Calculated properties

| formula | space group | system | method | EA − E_VBM of the defect (DD-RSH-CAM) [eV] | depth of the deepest CTL from the closest band edge (DD-RSH-CAM functional) [eV] | EC − ED of interstitial hydrogen (DD-RSH-CAM) [eV] |
|---|---|---|---|---|---|---|
| HgNaCl3 | #62 | H at an interstitial site (H_i) | the study of a defect in DD-RSH-CAM (on r2SCAN+rVV10's structures) | 3.96 | 1.81 | 1.81 |
| GaAlP2 | P-4m2 | interstitial H | the study of a defect in DD-RSH-CAM (on r2SCAN's structures) | 1.33 | 1.07 | 1.07 |